Calculated properties

MgGaAlTe2Se2 in P1
functional: r2SCAN and r2SCAN+rVV10
remark: signs depend on the cell's orientation
Pockels tensor component r41 (electronic part): -3.27 pm/V
Pockels tensor component r52 (electronic part): -3.32 pm/V
Pockels tensor component r63 (electronic part): -3.49 pm/V
Pockels tensor component r43 (electronic part): -1.19 pm/V
Pockels tensor component r22 (electronic part): -1.12 pm/V
Pockels tensor component r32 (electronic part): -1.10 pm/V

BiGaO3 in Cm
functional: r2SCAN meta-GGA
remark: signs depend on the cell's orientation
Pockels tensor component r62 (electronic part): 1.18 pm/V
Pockels tensor component r11 (electronic part): 1.20 pm/V
Pockels tensor component r42 (electronic part): -0.69 pm/V
Pockels tensor component r21 (electronic part): 1.14 pm/V
Pockels tensor component r33 (electronic part): -0.39 pm/V
Pockels tensor component r31 (electronic part): -0.19 pm/V

ZrRhBi in F-43m
functional: r2SCAN meta-GGA
remark: signs depend on the cell's orientation
Pockels tensor component r41 (electronic part): 2.75 pm/V

AsTeS2 in P1
functional: r2SCAN and r2SCAN+rVV10
remark: signs depend on the cell's orientation
Pockels tensor component r22 (electronic part): 2.59 pm/V
Pockels tensor component r33 (electronic part): 1.70 pm/V
Pockels tensor component r62 (electronic part): 0.13 pm/V
Pockels tensor component r42 (electronic part): 1.40 pm/V
Pockels tensor component r23 (electronic part): 1.06 pm/V
Pockels tensor component r12 (electronic part): 0.26 pm/V

Cs2LiVO4 in Cmc21
functional: r2SCAN meta-GGA
remark: signs depend on the cell's orientation
Pockels tensor component r13 (electronic part): -1.33 pm/V
Pockels tensor component r51 (electronic part): -1.34 pm/V
Pockels tensor component r33 (electronic part): 0.94 pm/V
Pockels tensor component r23 (electronic part): 0.35 pm/V
Pockels tensor component r42 (electronic part): 0.35 pm/V

Ba2MoO5 in I4mm
functional: r2SCAN meta-GGA
remark: signs depend on the cell's orientation
Pockels tensor component r33 (electronic part): -0.79 pm/V
Pockels tensor component r51 (electronic part): -0.29 pm/V
Pockels tensor component r13 (electronic part): -0.26 pm/V

SrAg2GeSeS3 in P1
functional: r2SCAN meta-GGA
remark: signs depend on the cell's orientation
Pockels tensor component r43 (electronic part): 0.87 pm/V
Pockels tensor component r11 (electronic part): -1.12 pm/V
Pockels tensor component r53 (electronic part): 0.42 pm/V
Pockels tensor component r22 (electronic part): -0.66 pm/V
Pockels tensor component r21 (electronic part): 0.47 pm/V
Pockels tensor component r62 (electronic part): 0.41 pm/V

Mg4CdS5 in I-4m2
functional: r2SCAN meta-GGA
remark: signs depend on the cell's orientation
Pockels tensor component r51 (electronic part): 0.80 pm/V
Pockels tensor component r13 (electronic part): 0.79 pm/V

Cu2Ga2Te3S in C2
functional: r2SCAN and r2SCAN+rVV10
remark: signs depend on the cell's orientation
Pockels tensor component r43 (electronic part): -3.39 pm/V
Pockels tensor component r63 (electronic part): -3.15 pm/V
Pockels tensor component r32 (electronic part): -3.43 pm/V
Pockels tensor component r41 (electronic part): -3.17 pm/V
Pockels tensor component r52 (electronic part): -3.12 pm/V
Pockels tensor component r12 (electronic part): 2.66 pm/V

TeSe2 in P2_1
functional: r2SCAN and r2SCAN+rVV10
remark: signs depend on the cell's orientation
Pockels tensor component r22 (electronic part): 10.2 pm/V
Pockels tensor component r32 (electronic part): -6.38 pm/V
Pockels tensor component r12 (electronic part): 2.26 pm/V
Pockels tensor component r52 (electronic part): 2.13 pm/V
Pockels tensor component r61 (electronic part): 2.69 pm/V
Pockels tensor component r41 (electronic part): 2.56 pm/V